Formula & Space group & Method & Result \\
\hline
NiTi4Zn5 & P4/mmm & r2SCAN & worst-axis ρ0λ 25.2 ×10⁻¹⁶ Ω m²; current spin polarisation P 3 % \\
CaCoGa5 & P4/mmm & r2SCAN & worst-axis ρ0λ 20.9 ×10⁻¹⁶ Ω m² \\
BaPtRh & Imma & r2SCAN & worst-axis ρ0λ 17.8 ×10⁻¹⁶ Ω m² \\
F4Mn3O2 & P21/c & r2SCAN+U & worst-axis ρ0λ 730 ×10⁻¹⁶ Ω m²; current spin polarisation P 100 % \\
BiCa6Si2 & Immm & r2SCAN & worst-axis ρ0λ 118 ×10⁻¹⁶ Ω m² \\
TaMnGe & Pnma & r2SCAN & worst-axis ρ0λ 33.6 ×10⁻¹⁶ Ω m²; current spin polarisation P -22 % \\
AuLa2P3Pt4 & P-4m2 & r2SCAN & worst-axis ρ0λ 32.1 ×10⁻¹⁶ Ω m² \\
Mn6Si6Zr & P6/mmm & r2SCAN & worst-axis ρ0λ 48.3 ×10⁻¹⁶ Ω m² \\
Y2NiCu3 & Pmm2 & r2SCAN & worst-axis ρ0λ 14.4 ×10⁻¹⁶ Ω m² \\
CaPd3Sn2 & P6/mmm & r2SCAN & worst-axis ρ0λ 20.2 ×10⁻¹⁶ Ω m² \\
In2SnSr3 & Cmmm & r2SCAN & worst-axis ρ0λ 58.8 ×10⁻¹⁶ Ω m² \\
CoFe7 & Immm & r2SCAN & worst-axis ρ0λ 10.5 ×10⁻¹⁶ Ω m²; current spin polarisation P 56 % \\
As7Ba2Pd12 & P-3 & r2SCAN & worst-axis ρ0λ 29.0 ×10⁻¹⁶ Ω m² \\
Be3NbPt4 & P4/mmm & r2SCAN & worst-axis ρ0λ 19.7 ×10⁻¹⁶ Ω m² \\
AlCoLa & Pnma & r2SCAN & worst-axis ρ0λ 34.1 ×10⁻¹⁶ Ω m² \\
Ge2NiPt & Pmc21 & r2SCAN & worst-axis ρ0λ 27.3 ×10⁻¹⁶ Ω m² \\
ZnGaAl & Amm2 & r2SCAN & worst-axis ρ0λ 8.80 ×10⁻¹⁶ Ω m² \\
Mo5Pt3 & Cmmm & r2SCAN & worst-axis ρ0λ 13.9 ×10⁻¹⁶ Ω m² \\
Ba2CuGa & P21/m & r2SCAN & worst-axis ρ0λ 78.8 ×10⁻¹⁶ Ω m² \\
BaSrPd & Imma & r2SCAN & worst-axis ρ0λ 45.8 ×10⁻¹⁶ Ω m² \\
K6Au2HgO & C2/m & r2SCAN & worst-axis ρ0λ 79.5 ×10⁻¹⁶ Ω m² \\
Ga16La2Pt9 & Immm & r2SCAN & worst-axis ρ0λ 49.5 ×10⁻¹⁶ Ω m² \\
Sc4AuInC2 & P-6m2 & r2SCAN & worst-axis ρ0λ 207 ×10⁻¹⁶ Ω m²; current spin polarisation P -8 % \\
AuCuPd3 & C2/c & r2SCAN & worst-axis ρ0λ 20.2 ×10⁻¹⁶ Ω m² \\